First-principles data

## Cu2AgAu (P4/mmm)
DFT (r2SCAN) results
nearest-neighbour bond length d(Cu–Ag): 2.69 Å
nearest-neighbour bond length d(Cu–Au): 2.69 Å

## Li4PTe (P-1)
DFT (r2SCAN) results
P–P nearest-neighbor distance: 2.30 Å
nearest-neighbour bond length d(Li–P): 2.46 Å
nearest-neighbour bond length d(Li–Te): 2.78 Å

## Bi4MnSe7 (Cm)
r²SCAN+rVV10 results
nearest-neighbour bond length d(Mn–Se): 2.59 Å
nearest-neighbour bond length d(Bi–Se): 2.76 Å

## AsTeZr (Immm)
DFT (r2SCAN) results
As–As nearest-neighbor distance: 2.47 Å
nearest-neighbour bond length d(Zr–As): 2.81 Å
nearest-neighbour bond length d(Zr–Te): 2.97 Å

## F6HfMn (R-3)
r²SCAN+U results
nearest-neighbour bond length d(Hf–F): 2.00 Å
nearest-neighbour bond length d(Mn–F): 2.11 Å

## As5Ba2Cu6 (I4/mmm)
DFT (r2SCAN) results
nearest-neighbour bond length d(Cu–As): 2.41 Å
nearest-neighbour bond length d(Ba–As): 3.41 Å

## AlGaRb2Se4 (Fddd)
r²SCAN+rVV10 results
nearest-neighbour bond length d(Al–Se): 2.39 Å
nearest-neighbour bond length d(Ga–Se): 2.41 Å
nearest-neighbour bond length d(Rb–Se): 3.63 Å

## As4Cu3Mg3O16 (P2_1/c)
r²SCAN+U results
nearest-neighbour bond length d(As–O): 1.64 Å
nearest-neighbour bond length d(Cu–O): 1.92 Å
nearest-neighbour bond length d(Mg–O): 1.94 Å

## Sr2UNpO6 (P21/c)
r²SCAN+U results
nearest-neighbour bond length d(Np–O): 2.24 Å
nearest-neighbour bond length d(U–O): 2.25 Å
nearest-neighbour bond length d(Sr–O): 2.50 Å

## Ca2CuO8P2 (C2/m)
DFT (r2SCAN) results
nearest-neighbour bond length d(P–O): 1.52 Å
nearest-neighbour bond length d(Cu–O): 1.93 Å
nearest-neighbour bond length d(Ca–O): 2.33 Å

## Ag3O4P (Pmn2_1)
DFT (r2SCAN) results
nearest-neighbour bond length d(P–O): 1.54 Å
nearest-neighbour bond length d(Ag–O): 2.29 Å

## Cu2HgSSnTe3 (Cm)
r²SCAN+rVV10 results
nearest-neighbour bond length d(Cu–S): 2.27 Å
nearest-neighbour bond length d(Sn–S): 2.49 Å
nearest-neighbour bond length d(Cu–Te): 2.56 Å
nearest-neighbour bond length d(Hg–S): 2.63 Å

## CuSbF6 (R-3)
DFT (r2SCAN) results
nearest-neighbour bond length d(Sb–F): 1.94 Å
nearest-neighbour bond length d(Cu–F): 2.11 Å

## BrF6PPb (P1)
DFT (r2SCAN) results
nearest-neighbour bond length d(P–F): 1.58 Å
nearest-neighbour bond length d(Pb–F): 2.55 Å
nearest-neighbour bond length d(Pb–Br): 2.88 Å

## Cd3Y (Fm-3m)
DFT (r2SCAN) results
Cd–Cd nearest-neighbor distance: 3.09 Å
nearest-neighbour bond length d(Y–Cd): 3.09 Å

## Ga3Ge2RuY3 (P-62m)
DFT (r2SCAN) results
nearest-neighbour bond length d(Ru–Ga): 2.64 Å
nearest-neighbour bond length d(Ga–Ge): 2.77 Å
nearest-neighbour bond length d(Y–Ru): 2.88 Å